DFT results

Crystal; Symmetry; Method; Result
AlMn₂O₆Os; No. 146; r2SCAN+U; "unit cell volume (hexagonal axes) 307.5 Å³; number of atoms in the cell 30"
Ir₂NiSn; No. 123; SevenNet-0 (machine-learned potential); unit cell volume (Z = 1) 60.77 Å³
Ba3CaMg5Bi6; Cm; r2SCAN; unit cell volume (Z = 2) 1049 Å³
N₇Ti₃; No. 139; r2SCAN; "volume of the conventional unit cell 232.8 Å³; number of atoms in the cell 20"
LaNi₂Si₂; No. 139; CHGNet 0.3.0 (machine-learned potential); volume of the conventional unit cell (Z = 2) 163.6 Å³
TiNi3Zn2; P-3m1; MACE-MPA-0 (machine-learned potential); "conventional cell volume (Z = 2) 149.7 Å³; volume per atom 12.48 Å³"
CoSi₃Ta₈; No. 89; PBEsol; "volume of the conventional unit cell (12 atoms) 188.2 Å³; volume per atom 15.68 Å³"
HfNbZn₆; No. 123; HSE06; unit cell volume (8 atoms) 126.5 Å³